orthorhombic F4V (space group Cmmm, #65) was studied in r2SCAN+U+rVV10, where its hole mass (along c) equals 2.7 m_e and its hole mass (along a) equals 35 m_e.
Within r2SCAN + SOC, holes in cubic AsCa3Cl3 (space group Pm-3m, #221) is found to have a Seebeck coefficient at 300 K (doping 1e+18 per cm³) of 464 μV/K, a Seebeck coefficient at 300 K (doping 1e+19 per cm³) of 270 μV/K, a Seebeck coefficient at 300 K (doping 1e+20 per cm³) of 106 μV/K and a Seebeck coefficient at 300 K (doping 1e+21 per cm³) of 41 μV/K.